DFT results

Ti-Nb-Mn compound Ti4Nb2Mn (space group C2/m, monoclinic) by DFT (r2SCAN) => energy above hull 68 meV/atom, cohesive energy 4.94 eV/atom, states at Fermi level 1.11 per eV per atom, unenhanced Sommerfeld coefficient 18.27 mJ/(mol K²), density 6.27 g/cm³
Zr4GeP (space group P4/mcc, tetragonal) by DFT (r2SCAN) => energy above hull 16 meV/atom, cohesive energy 5.99 eV/atom, states at Fermi level 0.34 per eV per atom, unenhanced Sommerfeld coefficient 4.74 mJ/(mol K²), density 6.74 g/cm³
Mg-Pd-Sn compound Mg3Pd12Sn (space group P4/mmm, tetragonal) by DFT (r2SCAN) => energy above hull 12 meV/atom, cohesive energy 4.07 eV/atom, states at Fermi level 0.78 per eV per atom, unenhanced Sommerfeld coefficient 29.6 mJ/(mol K²), density 9.89 g/cm³, formation energy with spin-orbit coupling -0.462 eV/atom
radium americium osmium oxide Ra2AmOsO6 (space group Fm-3m, cubic) by DFT (r2SCAN) => energy above hull 0.0 meV/atom, cohesive energy 5.56 eV/atom, states at Fermi level 0.05 per eV per atom, unenhanced Sommerfeld coefficient 1.2 mJ/(mol K²), density 10.42 g/cm³, formation energy with spin-orbit coupling -2.544 eV/atom
La2AgAl4Si3 (space group P-4m2) by DFT (r2SCAN) => energy above hull 113 meV/atom, cohesive energy 4.27 eV/atom, states at Fermi level 0.37 per eV per atom, unenhanced Sommerfeld coefficient 8.8 mJ/(mol K²), density 4.83 g/cm³
Li2FePd3O8 (space group R-3m) by DFT (r2SCAN) => energy above hull 33 meV/atom, cohesive energy 4.16 eV/atom, states at Fermi level 0.18 per eV per atom, unenhanced Sommerfeld coefficient 6.0 mJ/(mol K²), density 5.54 g/cm³
LaAsS (space group Pnma) by DFT (r2SCAN) => energy above hull 0.0 meV/atom, cohesive energy 5.15 eV/atom, states at Fermi level 0.002 per eV per atom, unenhanced Sommerfeld coefficient 0.015 mJ/(mol K²), density 5.66 g/cm³
lithium palladium bromide LiPdBr6 (space group C2/m, monoclinic) by r2SCAN+rVV10 => energy above hull 134 meV/atom, cohesive energy 2.36 eV/atom, states at Fermi level 0.24 per eV per atom, unenhanced Sommerfeld coefficient 4.56 mJ/(mol K²), density 3.75 g/cm³
barium cobalt ruthenium phosphide BaCoRuP2 (space group I-4m2, tetragonal) by DFT (r2SCAN) => energy above hull 6 meV/atom, cohesive energy 4.93 eV/atom, states at Fermi level 0.32 per eV per atom, unenhanced Sommerfeld coefficient 3.80 mJ/(mol K²), density 6.34 g/cm³
Ca-Cu-Ga compound Ca3Cu2Ga4 (space group C2/m, monoclinic) by DFT (r2SCAN) => energy above hull 18 meV/atom, cohesive energy 3.26 eV/atom, states at Fermi level 0.42 per eV per atom, unenhanced Sommerfeld coefficient 8.82 mJ/(mol K²), density 4.76 g/cm³
lanthanum palladium copper phosphide La2Pd4CuP3 (space group P-4m2, tetragonal) by DFT (r2SCAN) => energy above hull 86 meV/atom, cohesive energy 4.82 eV/atom, states at Fermi level 0.36 per eV per atom, unenhanced Sommerfeld coefficient 8.4 mJ/(mol K²), density 7.99 g/cm³
La-Ni-Rh compound La3NiRh8 (space group R-3m, rhombohedral) by DFT (r2SCAN) => energy above hull 31 meV/atom, cohesive energy 5.52 eV/atom, states at Fermi level 0.90 per eV per atom, unenhanced Sommerfeld coefficient 25.4 mJ/(mol K²), density 10.12 g/cm³